Computed values

Crystal, Symmetry, Functional, Remark, Result
Hf4RhIn, P4/mmm, HSE06, -, unit cell volume (6 atoms) 123.1 Å³
VFeRhPd, "P4mm, tetragonal", r²SCAN, -, unit cell volume (4 atoms) 54.84 Å³
CsInCl2, R-3m, PBEsol, -, unit cell volume (hexagonal axes) 428.4 Å³; number of atoms in the cell 12
TaMoCo4, "P-6m2, hexagonal", MACE-MPA-0 (machine-learned potential), -, unit cell volume 149.9 Å³; number of atoms in the cell 12; volume per atom 12.49 Å³
chalcopyrite zinc germanium diarsenide, -, LDA, -, unit cell volume (Z = 4) 358.3 Å³
Y2Al5In, "I4/mmm, tetragonal", PBE, -, unit cell volume (16 atoms) 324.5 Å³
SrPtTeO6, "P312, trigonal", r²SCAN0, -, unit cell volume (Z = 1) 125.4 Å³
SbGe2BiSe5, "P3m1, trigonal", rev-vdW-DF2, -, unit cell volume 233.4 Å³; number of formula units Z 1
Ti3(BO3)4, R-3, r²SCAN+rVV10, -, "unit cell volume (hexagonal axes, 57 atoms) 565.4 Å³"
palladium monosilicide, "P4/nmm, tetragonal", AM05, -, unit cell volume 55.40 Å³; number of atoms in the cell 4
Ba3CuZn3, Imm2, r²SCAN, -, unit cell volume (Z = 2) 445.8 Å³
CaAl2As2, "R-3m, rhombohedral", PBEsol, -, unit cell volume (hexagonal axes) 345.0 Å³; number of formula units Z 3
YFeC, "P4/nmm, tetragonal", HSE06, -, unit cell volume 89.16 Å³; number of atoms in the cell 6
wurtzite aluminium arsenide, "P63mc, hexagonal", revPBE+D3, -, unit cell volume 92.57 Å³; number of atoms in the cell 4
CaSc2In3, "P2/m, monoclinic", r²SCAN, -, unit cell volume (Z = 1) 145.6 Å³
CaGaO, "P4/nmm, tetragonal", PBEsol, -, unit cell volume 96.44 Å³; number of atoms in the cell 6
Na2(NO3)Cl, Pnma, r²SCAN+rVV10, -, unit cell volume (28 atoms) 415.2 Å³; volume per atom 14.83 Å³
NaSiPS, "I212121, orthorhombic", r²SCAN, -, unit cell volume (Z = 4) 341.0 Å³
VNF, "Cmmm, orthorhombic", MACE-MPA-0 (machine-learned potential), not the ground state, unit cell volume (12 atoms) 134.5 Å³
NbSi, "Pnma, orthorhombic", r²SCAN, -, unit cell volume 122.9 Å³; number of atoms in the cell 8
Fe6SnSi, "R-3m, rhombohedral", LAK, doubtful, "unit cell volume (hexagonal axes, 24 atoms) 323.4 Å³"
CoAl3, P4/mmm, PBE, -, unit cell volume (4 atoms) 57.01 Å³
USiSe, "I4/mmm, tetragonal", PBE, -, unit cell volume 249.7 Å³; number of formula units Z 4; volume per atom 20.81 Å³
Mn2V3O8, P63, r²SCAN+U, -, unit cell volume 288.9 Å³; number of formula units Z 2
CdHg4Zn3Te8, "R3m, rhombohedral", r²SCAN, -, unit cell volume (hexagonal axes) 1575 Å³; number of atoms in the cell 48
LaCoIn6, "P4/mmm, tetragonal", vdW-DF-cx, -, unit cell volume (Z = 1) 192.3 Å³
Nb7Mo, "I4/mmm, tetragonal", optB86b-vdW, -, unit cell volume 282.0 Å³; number of atoms in the cell 16
GaSn, "C2/m, monoclinic", HSE06, doubtful: it relaxed to a cell whose proportions differ from the given one's by over 8%, unit cell volume (Z = 2) 94.11 Å³; volume per atom 23.53 Å³
In2TeS, "P1, triclinic", HSE06+D3(BJ), -, unit cell volume (4 atoms) 106.7 Å³
TaNbGaC, "P-6m2, hexagonal", r²SCAN, -, unit cell volume (Z = 2) 114.5 Å³; volume per atom 14.31 Å³
TiNiIn5, "P4/mmm, tetragonal", HSE12, -, unit cell volume 140.9 Å³; number of atoms in the cell 7
ZrPtPb, "F-43m, cubic", r²SCAN, -, unit cell volume 270.1 Å³; number of formula units Z 4